Simulation summary

According to r2SCAN, BaZrGeO5 [C2/c] has a theoretical lowest direct bandgap of 4.22 eV.

At the r2SCAN+rVV10 level, ordered CsBr0.8Cl0.2 [I4/mmm, #139] shows a theoretical lowest direct bandgap of 4.88 eV.

According to HSE06, GeO2N [P2/m, #10] has a theoretical lowest direct bandgap of 5.21 eV and a theoretical band gap with SOC of 5.21 eV.

At the r2SCAN level, Ag9AlS6 [P1, #1] shows a theoretical lowest direct bandgap of 0.48 eV.

At the r2SCAN+rVV10 level, KHgSbTe3 [Cmc21, #36] shows a theoretical lowest direct bandgap of 0.68 eV and a theoretical band gap with SOC of 0.26 eV.

According to HSE06, KNaIn2Cl8 [I-4, #82] has a theoretical lowest direct bandgap of 4.80 eV and a theoretical band gap with SOC of 4.78 eV.

At the HSE06 level, C24H14O [P21, #4] shows a theoretical lowest direct bandgap of 2.68 eV and a theoretical band gap with SOC of 2.65 eV.

At the HSE06 level, Ba3VS5 [Pnma, #62] shows a theoretical lowest direct bandgap of 1.95 eV.